Simulation summary

At the r2SCAN meta-GGA level, ordered Zr<sub>0.5</sub>Ti<sub>0.5</sub>Au<sub>2</sub> (space group P4/mmm) shows a distance to the convex hull of 12 meV atom⁻¹, a cohesive energy per atom of 4.56 eV/atom, a DOS at E<sub>F</sub> of 0.35 per eV per atom, a bare linear specific-heat coefficient γ<sub>b</sub> of 2.46 mJ/(mol K²), a mass density of 14.36 g/cm^3 and a formation energy with SOC of -0.582 eV/atom. According to r2SCAN meta-GGA, HfIn (space group P4/mmm) has a distance to the convex hull of 0.0 meV atom⁻¹, a cohesive energy per atom of 4.64 eV/atom, a DOS at E<sub>F</sub> of 0.53 per eV per atom, a bare linear specific-heat coefficient γ<sub>b</sub> of 2.52 mJ/(mol K²), a mass density of 11.41 g/cm^3 and a formation energy with SOC of -0.259 eV/atom. At the r²SCAN+U level, Sr<sub>5</sub>Fe<sub>5</sub>O<sub>14</sub> (space group Pmmm) shows a distance to the convex hull of 20 meV atom⁻¹, a DOS at E<sub>F</sub> of 0.07 per eV per atom, a bare linear specific-heat coefficient γ<sub>b</sub> of 4.1 mJ/(mol K²) and a mass density of 5.43 g/cm^3. At the r2SCAN meta-GGA level, La<sub>2</sub>AgSi<sub>2</sub> (space group P4/mbm) shows a distance to the convex hull of 79 meV atom⁻¹, a cohesive energy per atom of 4.63 eV/atom, a DOS at E<sub>F</sub> of 0.60 per eV per atom, a bare linear specific-heat coefficient γ<sub>b</sub> of 7.10 mJ/(mol K²) and a mass density of 5.97 g/cm^3.